First-principles data

Sr<sub>3</sub>Ni<sub>7</sub>B<sub>2</sub> (strontium nickel boride) [R-3m, no. 166]
functional: DFT-r2SCAN
interband ε<sub>2</sub> at 3 eV: 10
interband ε<sub>2</sub> at 5 eV: 6.7

La-Y compound La<sub>2</sub>Y [P-3m1, no. 164]
functional: DFT-r2SCAN
interband ε<sub>2</sub> at 3 eV: 8.9
interband ε<sub>2</sub> at 5 eV: 3.1

Ca-Ir-Cu compound Ca<sub>2</sub>IrCu [Amm2, no. 38]
functional: DFT-r2SCAN
interband ε<sub>2</sub> at 3 eV: 10
interband ε<sub>2</sub> at 5 eV: 4.3

EuNpP<sub>2</sub> (europium neptunium phosphide) [R-3m, no. 166]
functional: DFT-r2SCAN
interband ε<sub>2</sub> at 1.25 eV: 8.3
interband ε<sub>2</sub> at 1.5 eV: 8.9
interband ε<sub>2</sub> at 2 eV: 8.7

Ba4Ag3Au [Pmm2]
functional: DFT-r2SCAN
interband ε<sub>2</sub> at 0.5 eV: 27
interband ε<sub>2</sub> at 0.75 eV: 25
interband ε<sub>2</sub> at 1 eV: 23
interband ε<sub>2</sub> at 1.25 eV: 21
interband ε<sub>2</sub> at 1.5 eV: 13
interband ε<sub>2</sub> at 2 eV: 7.7

Cu<sub>5</sub>Al<sub>2</sub>Si (copper aluminum silicide) [Pbam, no. 55]
functional: DFT-r2SCAN
interband ε<sub>2</sub> at 3 eV: 11
interband ε<sub>2</sub> at 5 eV: 7.8

Nb-W-Ir compound Nb<sub>14</sub>WIr [Cmmm, no. 65]
functional: DFT-r2SCAN
interband ε<sub>2</sub> at 0.5 eV: 104
interband ε<sub>2</sub> at 0.75 eV: 45
interband ε<sub>2</sub> at 1 eV: 34
interband ε<sub>2</sub> at 1.25 eV: 34
interband ε<sub>2</sub> at 1.5 eV: 29
interband ε<sub>2</sub> at 2 eV: 25

Mo15Se19 [R-3c]
functional: DFT-r2SCAN
interband ε<sub>2</sub> at 3 eV: 10
interband ε<sub>2</sub> at 5 eV: 11